{"compound": "MnCd₂Cs₃Br₉", "space_group": "P-3m1", "method": "r2SCAN+U+rVV10", "volume of the conventional unit cell (Z = 1) [Å³]": 486.0}
{"compound": "AlIrPt", "space_group": "P3m1", "method": "GGA-PBE", "volume of the conventional unit cell (3 atoms) [Å³]": 44.16}
{"compound": "Sc₆AsP₂Se₃", "space_group": "C2/m", "method": "PET-MAD-S 1.6 (machine-learned potential)", "volume of the conventional unit cell (Z = 2) [Å³]": 475.7}
{"compound": "kyawthuite (BiSbO4)", "space_group": "C2/c", "method": "r2SCAN+rVV10", "volume of the conventional unit cell [Å³]": 309.4, "number of atoms in the cell": 24}
{"compound": "ZnGeN₂", "space_group": "R3m", "method": "GGA-PBEsol", "volume of the conventional unit cell (hexagonal axes) [Å³]": 138.3, "number of formula units Z": 3}
{"compound": "Zr₂GeC", "space_group": "R3m", "method": "DFT-LDA", "volume of the conventional unit cell (hexagonal axes, 12 atoms) [Å³]": 190.5}
{"compound": "RuB", "space_group": "I4₁md", "method": "GGA-PBEsol", "volume of the conventional unit cell [Å³]": 79.93, "number of atoms in the cell": 8}
{"compound": "RbNaAg2Se2", "space_group": "P-3m1", "method": "PET-MAD-S 1.6 (machine-learned potential)", "volume of the conventional unit cell (6 atoms) [Å³]": 155.0, "volume per atom [Å³]": 25.84}
{"compound": "Sn₂Ni₂NbSc", "space_group": "R3m", "method": "r²SCAN", "volume of the conventional unit cell (hexagonal axes) [Å³]": 328.1, "number of atoms in the cell": 18, "volume per atom [Å³]": 18.23}
{"compound": "In₄LaCa₃", "space_group": "R-3m", "method": "r2SCAN+rVV10", "volume of the conventional unit cell (hexagonal axes) [Å³]": 686.2, "number of atoms in the cell": 24, "volume per atom [Å³]": 28.59}
{"compound": "Ti2BC", "space_group": "Amm2", "method": "N12", "volume of the conventional unit cell (8 atoms) [Å³]": 76.25}
{"compound": "SnTiPbSrO₆", "space_group": "P4₂/mmc", "method": "MACE-MPA-0 (machine-learned potential)", "volume of the conventional unit cell (20 atoms) [Å³]": 262.3, "volume per atom [Å³]": 13.12}
{"compound": "LuOF", "space_group": "Pnma", "method": "PET-OMAD-S (machine-learned potential)", "remark": "doubtful: it relaxed to a cell whose proportions differ from the given one's by over 8%", "volume of the conventional unit cell [Å³]": 154.6, "number of atoms in the cell": 12}
{"compound": "HfAs", "space_group": "Fm-3m", "method": "PET-OMat-S (machine-learned potential)", "volume of the conventional unit cell [Å³]": 159.2, "number of formula units Z": 4}
{"compound": "C₁₂H₁₄N₄O₆Cd", "space_group": "P-1", "method": "rVV10", "volume of the conventional unit cell (37 atoms) [Å³]": 359.2, "volume per atom [Å³]": 9.707}
{"compound": "NdSiS₃", "space_group": "P2₁/c", "method": "r2SCAN+rVV10", "volume of the conventional unit cell [Å³]": 444.4, "number of formula units Z": 4}
{"compound": "cinnabar-type HgSe", "space_group": "P3221", "method": "r²SCAN", "volume of the conventional unit cell [Å³]": 167.1, "number of atoms in the cell": 6}
{"compound": "Sc₂YLi₃S₃Te₃", "space_group": "P31m", "method": "PET-MAD-S 1.6 (machine-learned potential)", "volume of the conventional unit cell [Å³]": 297.2, "number of formula units Z": 1, "volume per atom [Å³]": 24.77}
{"compound": "Pb7Ge4Si", "space_group": "P3m1", "method": "PET-OMat-S (machine-learned potential)", "volume of the conventional unit cell [Å³]": 406.5, "number of formula units Z": 1}
{"compound": "CuBaO₂", "space_group": "Cmmm", "method": "GGA-PBEsol", "volume of the conventional unit cell (Z = 4) [Å³]": 238.3, "volume per atom [Å³]": 14.89}
{"compound": "Au₅Tb₂F₂₁", "space_group": "P-1", "method": "r²SCAN", "volume of the conventional unit cell [Å³]": 841.7, "number of formula units Z": 2}
{"compound": "Al₅Cu₅GeO₁₂", "space_group": "P2/m", "method": "r2SCAN+U+rVV10", "volume of the conventional unit cell (Z = 1) [Å³]": 237.1}
{"compound": "SnCr₁₂Si₃", "space_group": "Fm-3", "method": "MACE-MPA-0 (machine-learned potential)", "volume of the conventional unit cell [Å³]": 762.2, "number of formula units Z": 4}
{"compound": "Cu2HgGeS3Te", "space_group": "Cm", "method": "r²SCAN", "volume of the conventional unit cell (Z = 2) [Å³]": 350.7}